Task: estimate the N12 result for Sc2AlInO6 (P21/c).
Answer: formation energy -2.80 eV per atom

Task: estimate the PBEsol+SOC result for Li2CaSnTe2Se2 (Fmm2) (remark: doubtful: it includes the strain energy of another functional's geometry).
Answer: formation energy -0.92 eV per atom

Task: estimate the r2SCAN meta-GGA result for Na2ZnAsH (P21/m).
Answer: formation energy -0.44 eV per atom

Q: What does r²SCAN+U give for AlMo5O9 (P2/c)?
A: The formation energy is -2.09 eV per atom.